- AlSnTaO6 in P-31c: DFT (r2SCAN) conduction-band density-of-states effective mass 1.1 m0, effective density of states for electrons at room temperature 2.9e+19 cm⁻³, spacing of the two lowest CBs 0.97 eV, effective mass (holes) 2.0 m0, density-of-states mass md* for holes 5.7 m0, effective DOS Nv (T = 300 K) 3.4e+20 cm⁻³
- CaYAl3O7 in P21: DFT (r2SCAN) conduction-band density-of-states effective mass 0.50 m0, effective density of states for electrons at room temperature 9e+18 cm⁻³, spacing of the two lowest CBs 0.94 eV, effective mass (holes) 9.2 m0, density-of-states mass md* for holes 11 m0, effective DOS Nv (T = 300 K) 9.6e+20 cm⁻³
- Li2YAtO6 in R-3, #148: DFT (r2SCAN) conduction-band density-of-states effective mass 2.7 m0, effective density of states for electrons at room temperature 1.1e+20 cm⁻³, spacing of the two lowest CBs 4.99 eV, effective mass (holes) 4.5 m0, density-of-states mass md* for holes 10 m0, effective DOS Nv (T = 300 K) 8e+20 cm⁻³
- C5H9Cl4FeN2 in P21: r²SCAN+rVV10 conduction-band density-of-states effective mass 17 m0, effective density of states for electrons at room temperature 1.8e+21 cm⁻³, splitting between the lowest CB and the next like-spin CB 0.01 eV, effective mass (holes) 8.5 m0, density-of-states mass md* for holes 9.5 m0, effective DOS Nv (T = 300 K) 7.4e+20 cm⁻³
- Ba2OS in R-3m, #166: r²SCAN+rVV10 conduction-band density-of-states effective mass 1.2 m0, effective density of states for electrons at room temperature 3.1e+19 cm⁻³, spacing of the two lowest CBs 2.91 eV, effective mass (holes) 1.2 m0, density-of-states mass md* for holes 2.5 m0, effective DOS Nv (T = 300 K) 1e+20 cm⁻³
- BaCaZnBi2 in Cmc21: r²SCAN+rVV10 conduction-band density-of-states effective mass 0.38 m0, effective density of states for electrons at room temperature 5.9e+18 cm⁻³, spacing of the two lowest CBs 1.00 eV, effective mass (holes) 0.29 m0, density-of-states mass md* for holes 0.57 m0, effective DOS Nv (T = 300 K) 1.1e+19 cm⁻³
- C12H4O2S5 in P-1, #2: r²SCAN+rVV10 conduction-band density-of-states effective mass 2.5 m0, effective density of states for electrons at room temperature 1e+20 cm⁻³, spacing of the two lowest CBs 0.32 eV, effective mass (holes) 1.7 m0, density-of-states mass md* for holes 3.6 m0, effective DOS Nv (T = 300 K) 1.7e+20 cm⁻³
- Cs2OsO3 (cesium osmium oxide) in P63/mmc, #194: r²SCAN+rVV10 conduction-band density-of-states effective mass 43 m0, effective density of states for electrons at room temperature 7.1e+21 cm⁻³, splitting between the lowest CB and the next like-spin CB 0.00 eV, density-of-states mass md* for holes 36 m0, effective DOS Nv (T = 300 K) 5.5e+21 cm⁻³, ΔE to next VB (same spin) 0.00 eV